formula, symmetry, method, magnetic moment per atom [μ_B/atom]
Sb2OCl8, P1, r²SCAN+D4, 0.00